Simulation summary

With GFN1-xTB (tight binding), we obtain for Ge₃Si₈C (Cm) a conventional cell volume of 512.9 Å³ and a number of formula units Z of 2.

With r²SCAN, we obtain for CoRhZnSn (F-43m) a conventional cell volume of 230.4 Å³ and a number of formula units Z of 4.

Calculations on L12 Pt₃Sn (Pm-3m) with rMS-RPBEl yield a conventional cell volume of 64.24 Å³ and a number of formula units Z of 1.

With r²SCAN+U, we obtain for thallium copper zinc fluoride (Tl₃CuZn₂F₉) (C2/m) a conventional cell volume of 421.5 Å³, a number of atoms in the cell of 30 and a volume per atom of 14.05 Å³.

Calculations on sodium indium sulfide (Na₇InS₃) (I4/mmm) with GGA-PBEsol yield a conventional cell volume (44 atoms) of 1035 Å³.

With AM05, we obtain for intermetallic Al₃Zn (Pm-3m) a conventional cell volume of 62.54 Å³ and a number of atoms in the cell of 4.

With r²SCAN, we obtain for ScZrZnGa₃Al₁₀ (P4mm) a conventional cell volume (Z = 1) of 262.9 Å³.

With r²SCAN, we obtain for Nb₃HC₂O (P-3m1) a conventional cell volume of 152.6 Å³ and a number of formula units Z of 2.

Calculations on iron diboride (FeB₂) (Pmmn) with r²SCAN yield a conventional cell volume (Z = 2) of 45.54 Å³.

With r²SCAN+U, we obtain for iron gallium chromium oxide (Fe₂GaCrO₆) (Cm) a conventional cell volume (20 atoms) of 216.8 Å³ and a volume per atom of 10.84 Å³.

Calculations on Li₂RaGeTe₂Se₂ (Fmm2) with PET-MAD-S 1.6 (machine-learned potential) yield a conventional cell volume of 976.2 Å³ and a number of atoms in the cell of 32.

Calculations on mercury(II) cyanamide (HgCN₂) (P2₁/c) with rVV10 yield a conventional cell volume of 251.9 Å³ and a number of formula units Z of 4.

With PET-OMat-S (machine-learned potential), we obtain for barium copper hafnium sulfide (BaCu₂HfS₄) (I222) a conventional cell volume of 392.3 Å³ and a number of atoms in the cell of 16.

With PET-OMat-S (machine-learned potential), we obtain for intermetallic FeNiSn₂ (P6/mmm) a conventional cell volume (12 atoms) of 213.7 Å³ and a volume per atom of 17.81 Å³.

With GGA-PBEsol, we obtain for BeMg3SeTe3 (P3m1) a conventional cell volume of 228.2 Å³ and a number of formula units Z of 1.

Calculations on scandium nickel tin germanide (Sc₂Ni₃SnGe) (Pm) with BEEF-vdW yield a conventional cell volume of 227.9 Å³ and a number of atoms in the cell of 14.